With DFT-r2SCAN, we obtain for rhombohedral Mg₃Rh₄Bi in R3̄m a shear modulus of 73.4 GPa, a Young's modulus of 187 GPa, a Poisson ratio of 0.27, a density of 9.18 g/cm³, a hydrostatic bulk modulus of 138 GPa and a universal anisotropy index of 0.09.
With r2SCAN+rVV10, we obtain for amorphous In-Si-O (cation ratio In:Si = 71:29) (remark: a learned potential made the glass) a density of 5.51 g/cm³.
Calculations on monoclinic PbZr₃O₇ in P2₁/m with DFT-r2SCAN yield a mean Bader charge (Pb) of 1.39 e, a mean Bader charge (Zr) of 2.66 e and a mean Bader charge (O) of -1.34 e.
Calculations on a Va_Li⁰ center in rhombohedral Li₇NbO₆ in R3 (Wyckoff position 9b (0.02, 0.73, 0.56), in the Li-rich limit) with DFT-r2SCAN yield a unrelaxed formation energy of 4.87 eV and a change of net moment of 1 μB.
With DFT-HSE06, we obtain for a (100)-oriented orthorhombic ordered Sn₀.₈₇₅Ge₀.₁₂₅O₂ surface in Immm (outermost layer 4 O, subsurface Sn₇GeO₈, from the bulk band edges) a surface electron affinity of 6.25 eV.
Calculations on monoclinic Ga₄GeS₇ in Pc with DFT-r2SCAN yield a refractive indices for light polarised (along b) of 2.248, a refractive indices for light polarised (at θ = 86° from z and φ = 0° from x) of 2.365 and a refractive indices for light polarised (at θ = 4° from z and φ = 180° from x) of 2.399.
With DFT-HSE06, we obtain for monoclinic Na₃Cr₂TiTe₆ in C2/m a theoretical least direct gap of 0.80 eV.
Calculations on p-type carriers in monoclinic Bi₂InS₄F in C2/m with HSE06 + SOC yield a highest power factor over relaxation time (300 K) of 22 ×10¹⁰ W/(m K² s), a highest power factor over relaxation time (600 K) of 47 ×10¹⁰ W/(m K² s) and a highest power factor over relaxation time (900 K) of 73 ×10¹⁰ W/(m K² s).